When Hf2IrGa2 in P4/mnc is calculated with r²SCAN, the interband ε2 (0.5 eV) is 22, the interband ε2 (0.75 eV) is 22, the interband ε2 (1 eV) is 22, the interband ε2 (1.25 eV) is 25, the interband ε2 (1.5 eV) is 26 and the interband ε2 (2 eV) is 22.